At the DFT-r2SCAN level, La2Pd4Sb3As (P-4m2) shows a Sb 5s electron count per atom (filled states) of 1.5, an occupied Sb 5s band center relative to the Fermi level of -10.01 eV, a Sb 5p electron count per atom (filled states) of 3.4, an occupied Sb 5p band center relative to the Fermi level of -3.52 eV, an As 4s electron count per atom (filled states) of 1.7 and an occupied As 4s band center relative to the Fermi level of -11.19 eV. According to DFT-PBEsol, the lithium cobalt iridium silicide LiCoIrSi (P3m1, trigonal) ((3+3) SL) has a computed energy gap of 0.0 eV. At the r²SCAN+rVV10 level, the rubidium dysprosium copper selenide RbDy2CuSe4 (Cmcm, orthorhombic) shows an elastic modulus c11 of 108 GPa, an elastic modulus c12 of 35.6 GPa, an elastic modulus c13 of 25.9 GPa, an elastic modulus c22 of 77.3 GPa, an elastic modulus c23 of 37.9 GPa and an elastic modulus c33 of 95.2 GPa. At the DFT-r2SCAN level, the La-Rh-Cu-Al compound LaRhCuAl2 (P4/nmm, tetragonal) shows an interband ε_2 at 0.5 eV of 84, an interband ε_2 at 0.75 eV of 43, an interband ε_2 at 1 eV of 38, an interband ε_2 at 1.25 eV of 30, an interband ε_2 at 1.5 eV of 23 and an interband ε_2 at 2 eV of 19. According to DFT-r2SCAN, Ag substituting for Rh in Mg3Rh2PdIn3 (P-62m) (1 in 6) has an energy of substitution of 0.9 eV. At the r²SCAN+rVV10 level, the thallium barium iodide Tl2BaI4 (Cmmm, orthorhombic) shows a conduction-band effective mass along c of 0.21 m_0, a m_e*[100] of 0.28 m_0 and an electron effective mass m_e* along the b direction of 1.0 m_0. According to DFT-r2SCAN, the strontium silver scandium sulfide SrAgScS3 (P21/m, monoclinic) has an electron effective mass m_e* along the b direction of 0.43 m_0, an electron effective mass in a direction tilted 6 degrees from the a axis of 0.45 m_0 and an electron effective mass in a direction tilted 6 degrees from the perpendicular to the ab plane of 2.2 m_0. According to HISS, Ga4AlInAs2Sb4 (C2, monoclinic) has a computed energy gap of 1.0 eV. At the DFT-r2SCAN level, a Pt substitutional adjacent to a Se substitutional in diamond cubic silicon (Fd-3m, cubic) shows a (2+/+) charge transition level above the VBM of 0.12 eV and a (+/0) charge transition level above the VBM of 0.50 eV. At the DFT-r2SCAN level, CaY2Al6 (P6/mmm) shows a Drude plasma frequency of 4.56 eV, a v_F,rms of 6.68 ×10⁵ m/s, a figure of merit ρ_0λ of 16.3 ×10⁻¹⁶ Ω m², a smallest intraband plasma frequency of 4.01 eV, a Drude plasma energy (maximum over directions) of 5.50 eV and an electrical resistivity times electron mean free path (ρ·λ) for transport along the best axis of 11.9 ×10⁻¹⁶ Ω m². According to DFT-HSE06, InGa2AlSb2As2 (Cm, monoclinic) (uniaxially strained by -3% along [001], zero transverse strain) has a lowest zone-centre optic mode frequency (negative when imaginary) of 48.54 cm^-1. According to DFT-r2SCAN, a (10-2)-oriented surface of scandium titanium oxide Sc2TiO5 (P21/m, monoclinic) has a specific surface energy of 1.0 J m⁻².